crystal & symmetry & functional & result \\
\hline
Fr6Te2Se & Immm & r2SCAN+rVV10 & electric field gradient (EFG) Vzz at tellurium nuclei -0.51 ×10²¹ V/m²; η of the EFG at Te 0.01; electric field gradient (EFG) Vzz at selenium nuclei 0.79 ×10²¹ V/m²; η of the EFG at Se 0.48 \\
La2U2Se9 & Pmma & r2SCAN+rVV10 & imaginary dielectric function ε2 (interband only) at 0.5 eV 16; imaginary dielectric function ε2 (interband only) at 0.75 eV 16; imaginary dielectric function ε2 (interband only) at 1 eV 11; imaginary dielectric function ε2 (interband only) at 1.25 eV 8.4; imaginary dielectric function ε2 (interband only) at 1.5 eV 6.4; imaginary dielectric function ε2 (interband only) at 2 eV 5.1 \\